Simulation summary

Q: What does HISS give for TiIrGe (space group P-6m2)?
A: The volume is 14.6 Å3/atom.

Task: estimate the r2SCAN meta-GGA result for Cu2AlSe2S (space group Cc).
Answer: Cu-projected mean phonon frequency 135 1/cm, Al-projected mean phonon frequency 304 1/cm, Se-projected mean phonon frequency 160 1/cm and S-projected mean phonon frequency 268 1/cm

Task: estimate the r2SCAN meta-GGA result for Cl interstitial migration in tetragonal SrTiO3 (singly negative).
Answer: ΔE_m for 3D migration 1.63 eV

Q: What does r2SCAN with HSE06 band edges give for a film of CoGa on ZnO(000-1) (remark: this method failed its lab check)?
A: The n-type barrier height is 0.23 eV and the p-type barrier height is 2.27 eV.

Q: What does r2SCAN meta-GGA give for ZnInGaSe2S2 (space group P1)?
A: The mean Bader atomic volume of zinc is 14.2 Å³, the mean Bader atomic volume of indium is 19.8 Å³, the mean Bader atomic volume of gallium is 13.5 Å³, the mean Bader atomic volume of selenium is 32.3 Å³ and the mean Bader atomic volume of sulfur is 29.4 Å³.

Q: What does r2SCAN+rVV10 give for Rb2Hg3Te4 (space group Pbcn)?
A: The G is 9 GPa and the Young's modulus E is 24 GPa.

Task: estimate the HSE06 hybrid DFT result for YTi2O5 (space group Pmn21) (remark: without scattering by spins, k-mesh untested).
Answer: κ_lat (a axis, 300 K, HSE06 BTE) 6.42 W m⁻¹ K⁻¹, lattice thermal conductivity along the b axis at 300 K from the Boltzmann transport equation with HSE06 4.33 W m⁻¹ K⁻¹, lattice thermal conductivity along the c axis at 300 K (BTE, HSE06) 3.97 W m⁻¹ K⁻¹, average lattice thermal conductivity without isotope scattering at 300 K from the Boltzmann transport equation using HSE06 4.92 W m⁻¹ K⁻¹ and lattice thermal conductivity along the most conductive direction at 300 K from the Boltzmann transport equation with HSE06 6.42 W m⁻¹ K⁻¹

Q: What does r2SCAN with HSE06 band edges give for Ti on Ta's site in Sr2InTaO6 (space group C2/m) (remark: further charges may be stable)?
A: The PL band width W(300 K) for electron capture by the 0 state is 0.69 eV.

Task: estimate the r2SCAN+rVV10 result for C16H10Cu3N7S3 (space group P1).
Answer: energy above the hull (EAH) 249 meV per atom, cohesive energy of the solid 5.11 eV atom⁻¹ and volumetric mass density 2.08 g/cc

Task: estimate the r2SCAN+U result for Mg2CoF6 (space group R3).
Answer: square root of the per-axis mean-square displacement (MSD) of Mg at 298 K 0.086 Å, square root of the per-axis mean-square displacement (MSD) of Co at 298 K 0.084 Å and square root of the per-axis mean-square displacement (MSD) of F at 298 K 0.100 Å

Q: What does mBEEF give for HfTeH2 (space group R3m)?
A: The effective mass of electrons is 0.29 m₀.

Task: estimate the r2SCAN meta-GGA result for CaYNi2 (space group Amm2).
Answer: ρλ figure of merit along the worst transport axis 41.8 ×10⁻¹⁶ Ω m²

Q: What does M11 give for C4Cl3CoO4Pb (space group R3)?
A: The calculated energy band gap is 8.36 eV.

Q: What does r2SCAN meta-GGA give for Mg2CoRh5B2 (space group P4/mbm)?
A: The volumetric mass density is 8.50 g/cc, the formation energy ΔE_cp relative to the most competing phases is -45 meV per atom, the cohesive energy of the solid is 5.29 eV atom⁻¹ and the DOS at the Fermi level is 0.43 per eV per atom.

Task: estimate the r2SCAN and r2SCAN+rVV10 result for NaCdSb (space group Pnma).
Answer: highest polar LO phonon frequency 170 1/cm

Q: What does r2SCAN meta-GGA give for LaTeF (space group P63/mmc) (at 600 K)?
A: The frequency ω at which the normalized cumulative κ_L reaches 50% is 64 1/cm and the frequency ω at which the normalized cumulative κ_L reaches 90% is 115 1/cm.

Q: What does r2SCAN meta-GGA give for a film of Y3Si5 on Si(111), with segregated As?
A: The interfacial energy σ is 0.13 J m⁻².

Task: estimate the rMS-RPBEl result for CsRbN3I (space group P4212).
Answer: volume 33.7 Å3/atom

Task: estimate the r2SCAN+U shifted to the HSE06 gap result for TlFeAlF6 (space group C2).
Answer: optical absorption edge at 1 μm⁻¹ (direct transitions only) 6.05 eV, calculated blueshift of the absorption onset from the bandgap 2.05 eV, optical absorption edge at 10 μm⁻¹ (direct transitions only) 6.48 eV, direct absorption coefficient at 589 nm 0.00 per μm and maximum theoretical PV efficiency for a 0.5-micrometer-thick absorber (direct absorption only) 0.0 %

Task: estimate the r2SCAN+rVV10 result for MgZnSi2P4 (space group I-4).
Answer: calculated energy band gap 1.54 eV

Q: What does r2SCAN meta-GGA give for La4Mg3Fe2 (space group P2/m)?
A: The volume is 27.9 Å3/atom.

Task: estimate the r2SCAN meta-GGA result for Ti4C2BiSb (space group P-6m2).
Answer: mean Bader atomic volume of titanium 9.9 Å³, mean Bader atomic volume of carbon 14.6 Å³, mean Bader atomic volume of bismuth 28.1 Å³ and mean Bader atomic volume of antimony 26.4 Å³

Q: What does r2SCAN + SOC give for p-type carriers in fergusonite LuNbO4 (space group C2/c)?
A: The Seebeck coefficient at 600 K and a carrier concentration of 1e+18 cm⁻³ is 763 μV/K, the Seebeck coefficient at 600 K and a carrier concentration of 1e+19 cm⁻³ is 565 μV/K, the Seebeck coefficient at 600 K and a carrier concentration of 1e+20 cm⁻³ is 368 μV/K and the Seebeck coefficient at 600 K and a carrier concentration of 1e+21 cm⁻³ is 188 μV/K.

Q: What does HSE06 + SOC give for electrons in the conduction band of Ag6SiO4(SeO4) (space group I41/amd)?
A: The Seebeck coefficient at 900 K and a carrier concentration of 1e+18 cm⁻³ is -443 μV/K, the Seebeck coefficient at 900 K and a carrier concentration of 1e+19 cm⁻³ is -369 μV/K and the Seebeck coefficient at 900 K and a carrier concentration of 1e+20 cm⁻³ is -185 μV/K.